Simulation summary

formula	space group	system	theory	remark	result
lanthanum zirconate pyrochlore	-	p-type carriers	HSE06+SOC	-	300 K Seebeck coefficient when doped to 1e+18 carriers per cubic centimeter 714 μV K⁻¹; 300 K Seebeck coefficient when doped to 1e+19 carriers per cubic centimeter 516 μV K⁻¹; 300 K Seebeck coefficient when doped to 1e+20 carriers per cubic centimeter 321 μV K⁻¹; 300 K Seebeck coefficient when doped to 1e+21 carriers per cubic centimeter 140 μV K⁻¹
monoclinic Sr3CoPtO6	C2/c, monoclinic	-	r²SCAN+U	-	average spin moment per Co atom including induced moments 3 Bohr magnetons
orthorhombic Mn2AlSi	Pmmm, orthorhombic	-	r²SCAN	-	Mn 3d projected DOS at the Fermi level (states/eV per Mn atom) 0.55; Al 3p projected DOS at the Fermi level (states/eV per Al atom) 0.11; Si 3p projected DOS at the Fermi level (states/eV per Si atom) 0.094
monoclinic TaV5C4	C2/m, monoclinic	-	r²SCAN	-	elastic modulus c11 475 GPa; elastic modulus c12 117 GPa; elastic modulus c13 138 GPa; elastic modulus c22 503 GPa; elastic modulus c23 157 GPa; elastic modulus c33 410 GPa
lithium niobate-type zinc metagermanate	-	CB electrons	HSE06+SOC	-	600 K Seebeck coefficient when doped to 1e+18 carriers per cubic centimeter -415 μV K⁻¹; 600 K Seebeck coefficient when doped to 1e+19 carriers per cubic centimeter -224 μV K⁻¹; 600 K Seebeck coefficient when doped to 1e+20 carriers per cubic centimeter -76 μV K⁻¹
Sc10Sn3Bi3	P-62m	-	r²SCAN	-	shear modulus 46.5 GPa; Young's modulus 115 GPa; Poisson's coefficient ν 0.24; mass density 6.23 g/cm³; bulk modulus 72.1 GPa; universal anisotropy index A^U 0.07
cubic Cs2NaZnF6	Fm-3m, cubic	-0.5% (111) biaxial strain	LDA	doubtful: the average over energy may be far from the value at the Fermi level itself, and can even change the other way	electronic DOS in a window of about ±0.2 eV centered on the Fermi energy 1.081 states/eV per atom
La6RhIrIn2	R-3	-	r²SCAN	-	main component Vzz of the EFG tensor at La -4.83 ×10²¹ V/m²; unsigned quadrupole coupling constant (QCC) of La 24.0 MHz; highest-frequency La NQR line 4.88 MHz; main component Vzz of the EFG tensor at Rh 1.45 ×10²¹ V/m²; asymmetry parameter η of the Rh EFG tensor 0.00
trigonal Ba2RhAgIn6	P-3m1, trigonal	-	r²SCAN	-	real part of the dielectric constant at a wavelength of 633 nm -2.5; imaginary part of the dielectric constant at a wavelength of 633 nm 15
tetragonal ordered Mg0.5Zn0.5S	P-4m2, tetragonal	temperature: 300	HSE06	-	κph at room temperature along the most thermally conductive direction, from the BTE at the HSE06 level 18.75 W/m·K; Tr(κL)/3 of the isotope-pure crystal at room temperature from the phonon Boltzmann equation with HSE06 18.45 W/m·K; Γ_4ph/Γ_total of heat-carrying modes (300 K, BTE, HSE06) 9.3 %; HSE06 BTE mean free path Λ50 at 50% thermal conductivity accumulation at room temperature 91.4 nm; κph(300 K) along a from HSE06 Boltzmann transport calculations 18.75 W/m·K; κph,b (300 K, HSE06 BTE) 18.75 W/m·K
orthorhombic Ir2Si	Pnma, orthorhombic	Ru substitutional on Ir (Ru_Ir) (site 1 of 2), 1 out of 16	r²SCAN	-	a-axis length 5.285 Å; lattice parameter b 3.981 Å; unit-cell parameter c 7.647 Å; doped-site bond distance d_avg, averaged over the 13 nearest neighbours 2.730 Å; relative change in volume per atom -0.280 %
Fe7Pt	Im-3m	-	r²SCAN+SOC	-	m_orb(Pt) for M ∥ a 0.096 Bohr magnetons